Calculated properties

With PBEsol, we obtain for Mg2LuAs2 (P-3m1, No. 164) a cell volume of 106.1 Å³ and a number of atoms in the cell of 5.
With SevenNet-0 (machine-learned potential), we obtain for HfNbO4 (P-4m2, No. 115) a cell volume V of 67.47 Å³ and a number of formula units Z of 1.